Task: estimate the r2SCAN+rVV10 result for Ba7O4I6 in C2/m.
Answer: calculated density 4.88 g/cm³ and E_coh 4.55 eV/atom

Q: What does DFT-PBEsol give for GeSb2O5 in #15?
A: The calculated min. direct gap is 2.89 eV.

Q: What does GW (G0W0@PBE) give for ScInN2 in #123 (sheared by +2.4% between the [001] and [110] axes)?
A: The calculated band-gap energy is 1.2 eV.

Q: What does hybrid DFT (HSE06) give for Ba3Pb4Te5Se2 in #166?
A: The calculated min. direct gap is 1.50 eV.